[GGA-PBEsol] Zr3Ni (space group P4/mmm, #123): average volume per atom = 18.9 A^3/atom
[r2SCAN meta-GGA] InAlAsSb (space group R3m), (11-20) surface, 10.8 Å film: surface energy γ = 0.51 J/m^2